{"compound": "MnGa2Se4", "space_group": "I-42m, No. 121", "system": "600 K", "method": "r²SCAN", "frequency below which phonons contribute 50% of κ_L in 100 nm grains [1/cm]": 48, "frequency below which phonons contribute 90% of κ_L in 100 nm grains [1/cm]": 94}
{"compound": "Sr2Sn(Se4)(OH)6·6H2O", "space_group": "P-1, No. 2", "system": "n-type carriers", "method": "r²SCAN+SOC", "remark": "The undoped crystal's own electrons and holes change the coefficient by 10 μV/K or more up to 10¹⁹ per cm³ at 900 K, and the second set's often at heavier doping and lower temperature too. Those values hang on the gap, and on giving electrons and holes the same relaxation time. r2SCAN usually makes a gap too narrow. HSE06 gives these bands a gap of 1.45 eV", "900 K Seebeck coefficient when doped to 1e+18 carriers per cubic centimeter [μV/K]": -430, "900 K Seebeck coefficient when doped to 1e+19 carriers per cubic centimeter [μV/K]": -415, "900 K Seebeck coefficient when doped to 1e+20 carriers per cubic centimeter [μV/K]": -229, "900 K Seebeck coefficient when doped to 1e+21 carriers per cubic centimeter [μV/K]": -48}
{"compound": "Ba2TiSi2O8", "space_group": "P4bm", "system": "electrons", "method": "HSE06+SOC", "peak thermoelectric power factor per relaxation time at 300 K [×10¹⁰ W/(m K² s)]": 8.1, "peak thermoelectric power factor per relaxation time at 600 K [×10¹⁰ W/(m K² s)]": 8.5, "peak thermoelectric power factor per relaxation time at 900 K [×10¹⁰ W/(m K² s)]": 6.9}
{"compound": "Y2ZnTiO6", "space_group": "R3, No. 146", "method": "r²SCAN", "avg. on-site spring constant k of Y [N/m]": 226, "avg. on-site spring constant k of Zn [N/m]": 137, "avg. on-site spring constant k of Ti [N/m]": 366, "avg. on-site spring constant k of O [N/m]": 184}
{"compound": "monoclinic Pt3Si(110) surface", "system": "9.1-Å-thick slab", "method": "r²SCAN", "vacuum work function [eV]": 5.4}
{"compound": "WNi15Al4", "space_group": "P4/mmm, No. 123", "method": "r²SCAN", "W 5d orbital occupancy per atom": 5.0, "centre of gravity of the occupied W 5d states with respect to the Fermi energy [eV]": -4.19, "Ni 3d orbital occupancy per atom": 8.9, "centre of gravity of the occupied Ni 3d states with respect to the Fermi energy [eV]": -2.18, "Al 3p orbital occupancy per atom": 2.4, "centre of gravity of the occupied Al 3p states with respect to the Fermi energy [eV]": -4.36}
{"compound": "Cd3ZnSTe3", "space_group": "R3m, No. 160", "method": "Stillinger-Weber (force field)", "remark": "without LO-TO splitting", "highest phonon wavenumber at q = 0 (without LO–TO splitting) [1/cm]": 341}
{"compound": "V2MoSe4S2", "space_group": "P3m1", "method": "r²SCAN+rVV10 shifted to the HSE06 gap", "calculated blueshift of the absorption onset from the bandgap [eV]": 0.30, "direct-transition absorption onset at α = 10 × 10⁴ cm⁻¹ [eV]": 1.49, "direct optical absorption coefficient α at λ = 589 nm [per μm]": 21, "ideal PCE at 0.5 μm absorber thickness (direct transitions only) [%]": 21.9}
{"compound": "NiGeIrO6", "space_group": "P-31c, No. 163", "method": "r²SCAN+U", "band-gap shift per unit pressure [meV/GPa]": -12.2, "calculated band gap volume deformation potential [eV]": 1.84, "calculated a_V (lowest direct gap) [eV]": 1.62, "volume scaling exponent of the magnetic moment": 0.47, "K [GPa]": 150}
{"compound": "Li2CeNiO4", "space_group": "I-4m2", "method": "HSE06", "calculated band gap [eV]": 3.8}
{"compound": "CuIn2S4", "space_group": "Imma, No. 74", "method": "HSE06", "calculated smallest valence-to-conduction band separation at the same k-point [eV]": 1.54}
{"compound": "HgZn2S3", "space_group": "Fdd2, No. 43", "method": "AMSET without the carriers' screening of phonons (r²SCAN's bands fitted to HSE06's, with spin-orbit coupling)", "fraction of electron scattering due to polar phonons in the pure crystal at 600 K [%]": 97, "thermoelectric power factor (PF) anisotropy ratio, best/worst axis, with electron doping optimised for the best axis (AMSET, T = 600 K)": 1.1, "n-type PF_max at 600 K (AMSET, best axis) [μW/(cm K²)]": 3.3, "σ (AMSET, n_e = 10¹⁹ cm⁻³, T = 600 K) [S/cm]": 92, "AMSET carrier mobility at an n-type doping level of 10¹⁹ cm⁻³ and T = 600 K [cm²/Vs]": 58}
{"compound": "Ca3Sn4", "space_group": "Immm, No. 71", "method": "r²SCAN", "N_3d(E_F) of Ca in states/(eV·Ca atom)": 0.30, "N_5s(E_F) of Sn in states/(eV·Sn atom)": 0.063, "N_5p(E_F) of Sn in states/(eV·Sn atom)": 0.34}
{"compound": "NaAsF6", "space_group": "Fm-3m", "method": "r²SCAN", "As 4s orbital occupancy per atom": 0.6, "band center ε_4s − E_VBM of occupied As states [eV]": -8.33, "As 4p orbital occupancy per atom": 0.9, "band center ε_4p − E_VBM of occupied As states [eV]": -4.55, "F 2p orbital occupancy per atom": 5.6, "band center ε_2p − E_VBM of occupied F states [eV]": -1.62}
{"compound": "Zn3RuO5", "space_group": "Pmn21, No. 31", "method": "r²SCAN", "maximum magnetic moment on an individual atom [μ_B]": 1.03, "net magnetization [T]": 0.00, "absolute spin polarisation at the Fermi level [%]": 0.00, "energy of the lowest non-ferromagnetic order relative to the ferromagnetic state [meV per magnetic atom]": -68}
{"compound": "LaZnAl", "space_group": "Imm2", "method": "r²SCAN", "electronic density of states near the Fermi level (within about 0.2 eV) [states/eV per atom]": 0.437}
{"compound": "Cu2WO5", "space_group": "C2/m, No. 12", "method": "r²SCAN", "average Cu Bader charge [e]": 1.25, "average W Bader charge [e]": 2.93, "average O Bader charge [e]": -1.09}
{"compound": "Ti8C2N3(110) surface", "space_group": "C2/m, No. 12", "system": "15.3-Å-thick slab", "method": "r²SCAN", "mean NN distance [Å]": 2.056, "film thickness t from the outermost nuclear positions [Å]": 13.82, "minimum atomic pair distance r_min [Å]": 1.977}
{"compound": "Al7N3Sb4", "space_group": "R3, No. 146", "method": "PET-OMat-S (machine-learned potential)", "wavenumber of the lowest-lying optical phonon at the Brillouin zone centre (negative if imaginary) [1/cm]": 79.64}
{"compound": "Co3Te2Se2", "space_group": "C2/m, No. 12", "method": "r²SCAN", "N(E_F) [per eV per atom]": 0.33}
{"compound": "La3Cu3Bi4", "space_group": "I-43d", "system": "interstitial Fe", "method": "the study of a defect (r²SCAN+rVV10, against HSE06's band edges)", "E_f(defect) at E_F = (E_V + E_C)/2 for the most favorable chemical potentials [eV]": 2.81, "interstitial formation energy at mid-gap (elemental reference) [eV]": 2.81}
{"compound": "Na2Mo3Te3O16", "space_group": "C2, No. 5", "method": "r²SCAN", "C46 [GPa]": 4.7}
{"compound": "EuMnSbF", "space_group": "P4/nmm, No. 129", "method": "r²SCAN", "Eu RMS displacement per axis at 0 K [Å]": 0.039, "Mn RMS displacement per axis at 0 K [Å]": 0.048, "Sb RMS displacement per axis at 0 K [Å]": 0.039, "F RMS displacement per axis at 0 K [Å]": 0.065}
{"compound": "Y2Pt2In3", "space_group": "C2/m, No. 12", "method": "r²SCAN", "average volume of yttrium atoms by Bader partitioning [Å³]": 16.2, "average volume of platinum atoms by Bader partitioning [Å³]": 27.4, "average volume of indium atoms by Bader partitioning [Å³]": 22.6}